{"compound": "HfZrO4", "space_group": "Pc", "system": "Al on Hf's site next to Ta on Hf's site, an ordered alloy", "method": "PBE0", "transition level above valence band (+1/0) [eV]": 1.28, "transition level above valence band (0/-1) [eV]": 5.33, "transition level above valence band (-1/-2) [eV]": 5.60}
{"compound": "KTlGeSe2S", "space_group": "C2/m, #12", "method": "r²SCAN+rVV10", "bulk over shear modulus": 2.11, "longitudinal sound speed [km/s]": 2.59, "transverse sound speed [km/s]": 1.39, "mean sound speed [km/s]": 1.56, "Debye temperature [K]": 151, "minimum lattice thermal conductivity [W/(m K)]": 0.32}
{"compound": "NaCuMnCl5", "space_group": "C2/c, #15", "method": "r²SCAN+U+rVV10", "electrons per atom (filled shells, Cu 3d)": 9.4, "band centre from the valence band top (filled shells, Cu 3d) [eV]": -2.02, "electrons per atom (filled shells, Mn 3d)": 5.2, "band centre from the valence band top (filled shells, Mn 3d) [eV]": -2.99, "electrons per atom (filled shells, Cl 3p)": 5.6, "band centre from the valence band top (filled shells, Cl 3p) [eV]": -2.24}
{"compound": "LuHCl", "space_group": "R-3m, #166", "system": "p-type transport", "method": "r²SCAN + spin-orbit coupling", "remark": "The undoped crystal's own electrons and holes change the coefficient by 10 μV/K or more up to 10²⁰ per cm³ at 300 K, up to 10²⁰ at 600 K and up to 10²⁰ at 900 K, and the second set's often at heavier doping and lower temperature too. Those values, of which some even have their sign reversed, hang on the overlap, and on giving electrons and holes the same relaxation time. r2SCAN can close a real gap. HSE06 gives these bands no gap", "Seebeck coefficient at 900 K (doping 1e+18 per cm³) [μV/K]": -35, "Seebeck coefficient at 900 K (doping 1e+19 per cm³) [μV/K]": -35, "Seebeck coefficient at 900 K (doping 1e+20 per cm³) [μV/K]": -32, "Seebeck coefficient at 900 K (doping 1e+21 per cm³) [μV/K]": 12}
{"compound": "GdCoC", "space_group": "P42/mmc", "method": "r2SCAN", "interband ε2 (3 eV)": 11, "interband ε2 (5 eV)": 5.4}
{"compound": "Sr3ZnAl3Ge2", "space_group": "P-62m, #189", "method": "r2SCAN", "electrons per atom (filled shells, Ge 4p)": 3.5, "band centre from the Fermi level (filled shells, Ge 4p) [eV]": -2.05}
{"compound": "ErCo2Ge2", "space_group": "I4/mmm", "method": "r2SCAN", "shear modulus [GPa]": 72.9, "Young's modulus [GPa]": 184, "Poisson ratio": 0.26, "density [g/cm³]": 9.24, "hydrostatic bulk modulus [GPa]": 127, "universal anisotropy index": 0.11}
{"compound": "sodium tetrachlorozincate", "space_group": "Cmmm, #65", "method": "r²SCAN+D3(BJ)", "static dielectric constant": 6.7}
{"compound": "Y2TeS2", "space_group": "Pnma, #62", "system": "temperature: 300", "method": "Boltzmann equation in r²SCAN", "mean lattice thermal conductivity at 300 K by the Boltzmann equation in r2SCAN [W/(m K)]": 1.83, "lattice thermal conductivity in r2SCAN at 300 K in the worst direction [W/(m K)]": 1.26, "ratio of the lattice thermal conductivity in r2SCAN at 300 K in the best direction to that in the worst": 2.18, "mean width of the phonons, as a share of their frequency, in r2SCAN at 300 K [%]": 2.3, "share of the lattice thermal conductivity that is tunnelling between modes at 300 K by the Boltzmann equation in r2SCAN [%]": 12.16}
{"compound": "Sc2Zr4N3S3", "space_group": "C2/c, #15", "method": "r2SCAN", "nearest neighbours (Sc–N) [Å]": 2.24, "nearest neighbours (Zr–N) [Å]": 2.27, "nearest neighbours (Sc–S) [Å]": 2.63}
{"compound": "cesium uranyl tetrachloride", "space_group": "C2/m, #12", "system": "+2.25% biaxial strain in the (001) plane", "method": "HSE06", "remark": "doubtful: the differences between the cells may be largely numerical noise or rounding", "hole mass (harmonic mean over directions) [m_e]": 4.971}
{"compound": "SrMgIr2Si", "space_group": "P4/nmm, #129", "method": "r2SCAN", "reflectance (450 nm) [%]": 49, "reflectance (550 nm) [%]": 54, "reflectance (633 nm) [%]": 53, "reflectance (650 nm) [%]": 52}
{"compound": "Ca3Rh2Ge7", "space_group": "Cmmm, #65", "method": "r2SCAN", "unscreened plasma energy of free electrons [eV]": 4.39, "least unscreened plasma energy over polarisations [eV]": 2.49, "lowest plasmon [eV]": 15.54, "plasmonic quality −ε1/ε2 at 633 nm": 0.42, "sunlight absorbed by an opaque piece [%]": 38, "daylight through a 10 nm film [%]": 31}
{"compound": "Mo8BS16Cl3", "space_group": "R32", "method": "HSE06", "calculated least direct gap [eV]": 2.13}
{"compound": "C22H24CdCl2N8O2S2", "space_group": "P-1, #2", "method": "r²SCAN+rVV10 shifted to the HSE06 gap", "onset of direct absorption at 1 per μm [eV]": 4.20, "calculated onset above band gap [eV]": 0.02, "onset of direct absorption at 10 per μm [eV]": 4.23, "direct absorption at 589 nm [per μm]": 0.00, "efficiency of an ideal solar cell 0.5 μm thick by direct absorption [%]": 0.0}
{"compound": "InGaZnO4(11-20) [R3m] on a PtO2(110) [Pnnm] substrate", "method": "r²SCAN+rVV10 with HSE06 band edges", "valence offset (film less substrate) [eV]": -0.402, "conduction offset (film less substrate) [eV]": 0.472}